cubic Ag3As (Pm-3m, No. 221)
functional: SCAN
volume of the unit cell (4 atoms): 68.75 Å³